Computed values

Task: estimate the r2SCAN result for wurtzite GaAs (#186).
Answer: cell volume V 91.00 Å³ and number of atoms in the cell 4

Task: estimate the PET-OMat-S (machine-learned potential) result for Ni3Rh2 (#139).
Answer: cell volume V (Z = 2) 122.1 Å³ and volume per atom 12.21 Å³

Task: estimate the PBE result for Re3S2Br5 (#146).
Answer: cell volume V (hexagonal axes) 2071 Å³, number of formula units Z 6 and volume per atom 34.52 Å³

Q: What does r2SCAN give for In3LiAs2Se2 (#115)?
A: The cell volume V is 218.5 Å³ and the number of atoms in the cell is 8.

Q: What does MACE-MPA-0 (machine-learned potential) give for WMo3N4 (P-6m2)?
A: The cell volume V (16 atoms) is 158.9 Å³ and the volume per atom is 9.929 Å³.

Task: estimate the PET-OMat-S (machine-learned potential) result for TaFeBa2O6 (#225) (remark: not the ground state).
Answer: cell volume V (40 atoms) 551.4 Å³

Q: What does MACE-MPA-0 (machine-learned potential) give for AlBSbP (#24)?
A: The cell volume V (Z = 4) is 311.0 Å³.

Q: What does LDA give for W7TaN8 (#42)?
A: The cell volume V (Z = 4) is 640.3 Å³.

Task: estimate the r²SCAN+rVV10 result for HgGa2S2 (P-3m1).
Answer: cell volume V (5 atoms) 114.7 Å³

Q: What does r2SCAN give for MoH2 (#186)?
A: The cell volume V (6 atoms) is 41.52 Å³ and the volume per atom is 6.920 Å³.

Task: estimate the r²SCAN+rVV10 result for PtLaSr (#59).
Answer: cell volume V (Z = 2) 219.4 Å³

Q: What does PBE+U give for MnTi2LiF10 (#43)?
A: The cell volume V (112 atoms) is 1595 Å³ and the volume per atom is 14.24 Å³.

Q: What does PBE give for strontiofluorite (SrF2)?
A: The cell volume V (Z = 4) is 200.9 Å³.

Q: What does r2SCAN give for Sr2GeC3H2 (#164)?
A: The cell volume V is 268.2 Å³, the number of formula units Z is 2 and the volume per atom is 16.76 Å³.

Task: estimate the r2SCAN result for Sn3Pt2RhLa3 (#189).
Answer: cell volume V (Z = 1) 212.5 Å³ and volume per atom 23.62 Å³

Task: estimate the r2SCAN result for PtPdSr2 (#160).
Answer: cell volume V (hexagonal axes) 404.9 Å³ and number of atoms in the cell 12